DFT-r2SCAN run on Br2Cs2I4Nb (C2/m, #12) finished: computed band gap = 0.00 eV
DFT-HSE06 run on Cd2MgSe3 (Imm2, #44) finished: computed band gap = 2.12 eV
HSE06+D3 run on ordered Mg0.25Hg0.25Cd0.25Zn0.25Te (I-4, #82) finished: computed band gap = 1.89 eV
GW (G0W0 from r²SCAN) run on Sr3ScRhO6 (R-3c) finished: computed band gap = 4.35 eV
DFT-r2SCAN run on FeLa2 (C2/m, #12) finished: computed band gap = 0.00 eV
DFT-r2SCAN run on ordered Hf0.5Zr0.5Al2 (F-43m, #216) finished: computed band gap = 0.00 eV
DFT-HSE06 run on Pb3Se3SnTe (Amm2, #38), -2% biaxial strain in the (001) plane finished: computed band gap = 0.00 eV
DFT-r2SCAN run on AgMgPdSc (F-43m, #216) finished: computed band gap = 0.00 eV
DFT-HSE06 run on CNbTe2V (P3m1, #156) finished: computed band gap = 0.00 eV
DFT-HSE06 run on Ge3S2Se (P3m1, #156) finished: computed band gap = 0.56 eV
GW (G0W0 from PBE) run on BaHN (Pnma, #62) finished: computed band gap = 2.33 eV
r²SCAN+D3(BJ)-ATM run on C4V3W (P-6m2, #187), on the lattice of WMo3C4 finished: computed band gap = 0.00 eV
DFT-HSE06 run on LaCu(SO4)2 (P-3m1) finished: computed band gap = 3.99 eV
DFT-r2SCAN run on Rh2SnY (P63/mmc, #194) finished: computed band gap = 0.00 eV
DFT-r2SCAN run on In6RhZn2Zr2 (P4/mmm, #123) finished: computed band gap = 0.00 eV
r²SCANh run on Sb2Se2Te (R3m, #160), -3% uniaxial strain along [0001] finished: computed band gap = 0.57 eV